Computed values

[r²SCAN+rVV10] Ba3EuI8 in #139: Eu-site Vzz = 0.007 ×10²¹ V/m², η of the EFG at Eu = 0.00, absolute value of the nuclear quadrupole coupling constant of europium = 0.155 MHz, highest Eu NQR frequency = 0.047 MHz, I-site Vzz = 3.38 ×10²¹ V/m², η of the EFG at I = 0.12
[r²SCAN] Zr3Ni12Ga in #123: Ga-site Vzz = -0.45 ×10²¹ V/m², η of the EFG at Ga = 0.00, absolute value of the nuclear quadrupole coupling constant of gallium = 1.84 MHz, highest Ga NQR frequency = 0.922 MHz
[r²SCAN] Y4SnGeN in #63: N-site Vzz = 3.75 ×10²¹ V/m², η of the EFG at N = 0.00, absolute value of the nuclear quadrupole coupling constant of nitrogen = 1.85 MHz, highest N NQR frequency = 1.39 MHz
[r²SCAN+U+rVV10] InV(BF4)F2 in #1: In-site Vzz = -16.3 ×10²¹ V/m², η of the EFG at In = 0.83, absolute value of the nuclear quadrupole coupling constant of indium = 304 MHz, highest In NQR frequency = 47.8 MHz, V-site Vzz = 3.83 ×10²¹ V/m², η of the EFG at V = 0.39
[r²SCAN+rVV10] ScAlPo3 in Ama2: Sc-site Vzz = -1.08 ×10²¹ V/m², η of the EFG at Sc = 0.77, absolute value of the nuclear quadrupole coupling constant of scandium = 5.73 MHz, highest Sc NQR frequency = 1.15 MHz, Al-site Vzz = -0.76 ×10²¹ V/m², η of the EFG at Al = 0.08
[r²SCAN+U] weberite Na2NiInF7: Ni-site Vzz = -0.69 ×10²¹ V/m², η of the EFG at Ni = 0.84, absolute value of the nuclear quadrupole coupling constant of nickel = 2.70 MHz, highest Ni NQR frequency = 1.50 MHz, In-site Vzz = 7.08 ×10²¹ V/m², η of the EFG at In = 0.96
[r²SCAN] MgRu2Al2 in #127: Mg-site Vzz = 0.69 ×10²¹ V/m², η of the EFG at Mg = 0.00, absolute value of the nuclear quadrupole coupling constant of magnesium = 3.34 MHz, highest Mg NQR frequency = 1.00 MHz, Ru-site Vzz = -6.92 ×10²¹ V/m², η of the EFG at Ru = 0.01
[r²SCAN] Hf4InC2S in #187: S-site Vzz = 3.52 ×10²¹ V/m², η of the EFG at S = 0.00, absolute value of the nuclear quadrupole coupling constant of sulfur = 5.91 MHz, highest S NQR frequency = 2.96 MHz
[r²SCAN] Rh5GaAl2 in #55: Ga-site Vzz = 3.15 ×10²¹ V/m², η of the EFG at Ga = 0.44, absolute value of the nuclear quadrupole coupling constant of gallium = 13.0 MHz, highest Ga NQR frequency = 6.72 MHz, Al-site Vzz = 1.27 ×10²¹ V/m², η of the EFG at Al = 0.04
[r²SCAN] W2Co3P in P63/mmc: W-site Vzz = -31.1 ×10²¹ V/m², η of the EFG at W = 0.00, Co-site Vzz = 2.52 ×10²¹ V/m², η of the EFG at Co = 0.73, absolute value of the nuclear quadrupole coupling constant of cobalt = 25.6 MHz, highest Co NQR frequency = 5.16 MHz
[r²SCAN+rVV10] C18H15N5O in #2: O-site Vzz = -12.9 ×10²¹ V/m², η of the EFG at O = 0.73, absolute value of the nuclear quadrupole coupling constant of oxygen = 7.98 MHz, highest O NQR frequency = 2.21 MHz
[r²SCAN] CaAg2Sn3 in #71: Ca-site Vzz = 1.27 ×10²¹ V/m², η of the EFG at Ca = 0.32, absolute value of the nuclear quadrupole coupling constant of calcium = 1.25 MHz, highest Ca NQR frequency = 0.265 MHz
[r²SCAN+rVV10] CsTlZnCl4 in #11: Cs-site Vzz = 2.90 ×10²¹ V/m², η of the EFG at Cs = 0.19, absolute value of the nuclear quadrupole coupling constant of cesium = 0.241 MHz, highest Cs NQR frequency = 0.051 MHz, Tl-site Vzz = 7.77 ×10²¹ V/m², η of the EFG at Tl = 0.57
[r²SCAN+rVV10] In5Se5Br in Pmn21: Br-site Vzz = -9.87 ×10²¹ V/m², η of the EFG at Br = 0.34, absolute value of the nuclear quadrupole coupling constant of bromine = 73.7 MHz, highest Br NQR frequency = 37.5 MHz
[r²SCAN] Y2PdSn3 in #8: Pd-site Vzz = 3.32 ×10²¹ V/m², η of the EFG at Pd = 0.01, absolute value of the nuclear quadrupole coupling constant of palladium = 53.0 MHz, highest Pd NQR frequency = 15.9 MHz
[r²SCAN] PrPtSn in #62: Sn-site Vzz = 8.93 ×10²¹ V/m², η of the EFG at Sn = 0.13
[r²SCAN] MgRh2P2 in I4/mmm: Mg-site Vzz = -0.27 ×10²¹ V/m², η of the EFG at Mg = 0.00, absolute value of the nuclear quadrupole coupling constant of magnesium = 1.31 MHz, highest Mg NQR frequency = 0.392 MHz, Rh-site Vzz = -1.33 ×10²¹ V/m², η of the EFG at Rh = 0.00
[r²SCAN+rVV10] Rb3SiTe3 in C2/m: Si-site Vzz = -2.17 ×10²¹ V/m², η of the EFG at Si = 0.00
[r²SCAN] LaCoGa4 in #51: La-site Vzz = 5.46 ×10²¹ V/m², η of the EFG at La = 0.71, absolute value of the nuclear quadrupole coupling constant of lanthanum = 27.2 MHz, highest La NQR frequency = 5.51 MHz, Co-site Vzz = -1.60 ×10²¹ V/m², η of the EFG at Co = 0.12
[r²SCAN+U] Rb3NaMn2O8 in P-3m1: Na-site Vzz = -0.33 ×10²¹ V/m², η of the EFG at Na = 0.20, absolute value of the nuclear quadrupole coupling constant of sodium = 0.825 MHz, highest Na NQR frequency = 0.415 MHz, Mn-site Vzz = 9.61 ×10²¹ V/m², η of the EFG at Mn = 0.10
[r²SCAN] In2Ga4Sn in Cmmm: In-site Vzz = 2.91 ×10²¹ V/m², η of the EFG at In = 0.62, absolute value of the nuclear quadrupole coupling constant of indium = 54.3 MHz, highest In NQR frequency = 8.77 MHz, Sn-site Vzz = 3.61 ×10²¹ V/m², η of the EFG at Sn = 0.53
[r²SCAN+rVV10] C10H14Cl4N4Zn in #15: Zn-site Vzz = 1.74 ×10²¹ V/m², η of the EFG at Zn = 0.77, absolute value of the nuclear quadrupole coupling constant of zinc = 5.13 MHz, highest Zn NQR frequency = 1.41 MHz
[r²SCAN+U] Pr2Cu2O5 in #55: Cu-site Vzz = -8.07 ×10²¹ V/m², η of the EFG at Cu = 0.09, absolute value of the nuclear quadrupole coupling constant of copper = 42.9 MHz, highest Cu NQR frequency = 21.5 MHz
[r²SCAN] Fe7GaAl4 in #164: Ga-site Vzz = 5.13 ×10²¹ V/m², η of the EFG at Ga = 0.00, absolute value of the nuclear quadrupole coupling constant of gallium = 21.2 MHz, highest Ga NQR frequency = 10.6 MHz
[r²SCAN] Eu2O2Te in #139: O-site Vzz = -0.41 ×10²¹ V/m², η of the EFG at O = 0.00, absolute value of the nuclear quadrupole coupling constant of oxygen = 0.254 MHz, highest O NQR frequency = 0.076 MHz, Te-site Vzz = -26.9 ×10²¹ V/m², η of the EFG at Te = 0.00
[r²SCAN+U] Rb2UPuO6 in #225: Rb-site Vzz = 0.108 ×10²¹ V/m², η of the EFG at Rb = 0.00, absolute value of the nuclear quadrupole coupling constant of rubidium = 0.349 MHz, highest Rb NQR frequency = 0.175 MHz, O-site Vzz = 2.61 ×10²¹ V/m², η of the EFG at O = 0.16
[r²SCAN] SrCa2Rh3O8 in #160: Sr-site Vzz = -3.09 ×10²¹ V/m², η of the EFG at Sr = 0.00, absolute value of the nuclear quadrupole coupling constant of strontium = 22.8 MHz, highest Sr NQR frequency = 3.80 MHz, Rh-site Vzz = 3.73 ×10²¹ V/m², η of the EFG at Rh = 0.23
[r²SCAN+rVV10] Np2Cl8F in P-1: F-site Vzz = 7.25 ×10²¹ V/m², η of the EFG at F = 0.16
[r²SCAN] Mn2Ni5Ge in #55: Mn-site Vzz = -1.74 ×10²¹ V/m², η of the EFG at Mn = 0.04, absolute value of the nuclear quadrupole coupling constant of manganese = 13.9 MHz, highest Mn NQR frequency = 4.17 MHz, Ge-site Vzz = -2.56 ×10²¹ V/m², η of the EFG at Ge = 0.70
[r²SCAN+rVV10] As2O2Cl6 in #14: As-site Vzz = -5.91 ×10²¹ V/m², η of the EFG at As = 0.15, absolute value of the nuclear quadrupole coupling constant of arsenic = 44.5 MHz, highest As NQR frequency = 22.3 MHz, O-site Vzz = 13.3 ×10²¹ V/m², η of the EFG at O = 0.57
[r²SCAN+rVV10] K2TlPbCl6 in #14: Pb-site Vzz = 2.11 ×10²¹ V/m², η of the EFG at Pb = 0.86
[r²SCAN] BaHg4F12 in Im-3m: Ba-site Vzz = 0.00 ×10²¹ V/m², F-site Vzz = 18.3 ×10²¹ V/m², η of the EFG at F = 0.16